Simulation summary

* Co3CrO8 (No. 9): r2SCAN+U shifted to the HSE06 gap calculated absorption onset energy minus bandgap 0.07 eV, optical absorption edge at 10 μm⁻¹ (direct transitions only) 1.76 eV, α_direct at λ = 589 nm 14 per μm, limiting efficiency of a 0.5-micrometre-thick solar cell based on the direct absorption spectrum 27.2 %
* Rb2Bi2S3F2 (No. 12): r2SCAN shifted to the HSE06 gap + SOC calculated absorption onset energy minus bandgap 0.03 eV, optical absorption edge at 10 μm⁻¹ (direct transitions only) 2.12 eV, limiting efficiency of a 0.5-micrometre-thick solar cell based on the direct absorption spectrum 31.7 %
* Bi2CmO4Br (No. 123): r2SCAN shifted to the HSE06 gap calculated absorption onset energy minus bandgap 1.80 eV, optical absorption edge at 10 μm⁻¹ (direct transitions only) 4.24 eV, α_direct at λ = 589 nm 0.00 per μm, limiting efficiency of a 0.5-micrometre-thick solar cell based on the direct absorption spectrum 3.1 %
* Ca2CeWO6 (No. 148): r2SCAN+U shifted to the HSE06 gap calculated absorption onset energy minus bandgap 0.59 eV, optical absorption edge at 10 μm⁻¹ (direct transitions only) 2.52 eV, α_direct at λ = 589 nm 1.6 per μm, limiting efficiency of a 0.5-micrometre-thick solar cell based on the direct absorption spectrum 9.5 %
* Li2Ti2CoRhSi2 (No. 115): r2SCAN shifted to the HSE06 gap calculated absorption onset energy minus bandgap 0.48 eV, optical absorption edge at 10 μm⁻¹ (direct transitions only) 2.22 eV, α_direct at λ = 589 nm 1.3 per μm, limiting efficiency of a 0.5-micrometre-thick solar cell based on the direct absorption spectrum 15.1 %
* Zn3Fe2O7 (Cmc21): r2SCAN+U shifted to the HSE06 gap calculated absorption onset energy minus bandgap 0.07 eV, optical absorption edge at 10 μm⁻¹ (direct transitions only) 1.81 eV, α_direct at λ = 589 nm 37 per μm, limiting efficiency of a 0.5-micrometre-thick solar cell based on the direct absorption spectrum 28.2 %
* ZnIn2SeS3 (P1): r2SCAN+rVV10 shifted to the HSE06 gap calculated absorption onset energy minus bandgap 0.10 eV, optical absorption edge at 10 μm⁻¹ (direct transitions only) 3.45 eV, α_direct at λ = 589 nm 0.00 per μm, limiting efficiency of a 0.5-micrometre-thick solar cell based on the direct absorption spectrum 13.0 %
* KLaGeSe4 (No. 4): r2SCAN+rVV10 shifted to the HSE06 gap calculated absorption onset energy minus bandgap 0.22 eV, optical absorption edge at 10 μm⁻¹ (direct transitions only) 3.44 eV, α_direct at λ = 589 nm 0.00 per μm, limiting efficiency of a 0.5-micrometre-thick solar cell based on the direct absorption spectrum 8.1 %
* C12H16N6O6 (No. 14): r2SCAN+rVV10 shifted to the HSE06 gap calculated absorption onset energy minus bandgap 0.22 eV, optical absorption edge at 10 μm⁻¹ (direct transitions only) 3.30 eV, α_direct at λ = 589 nm 0.00 per μm, limiting efficiency of a 0.5-micrometre-thick solar cell based on the direct absorption spectrum 2.3 %
* MgCo4O8 (C2): r2SCAN+U shifted to the HSE06 gap calculated absorption onset energy minus bandgap 0.13 eV, optical absorption edge at 10 μm⁻¹ (direct transitions only) 2.87 eV, α_direct at λ = 589 nm 0.00 per μm, limiting efficiency of a 0.5-micrometre-thick solar cell based on the direct absorption spectrum 8.0 %
* Mg3SnTe4 (No. 121): r2SCAN+rVV10 shifted to the HSE06 gap calculated absorption onset energy minus bandgap 0.68 eV, optical absorption edge at 10 μm⁻¹ (direct transitions only) 2.18 eV, α_direct at λ = 589 nm 1.2 per μm, limiting efficiency of a 0.5-micrometre-thick solar cell based on the direct absorption spectrum 12.5 %
* Tl2Ni3PdSe6 (No. 164): r2SCAN shifted to the HSE06 gap calculated absorption onset energy minus bandgap 0.09 eV, optical absorption edge at 10 μm⁻¹ (direct transitions only) 1.04 eV, α_direct at λ = 589 nm 69 per μm, limiting efficiency of a 0.5-micrometre-thick solar cell based on the direct absorption spectrum 20.1 %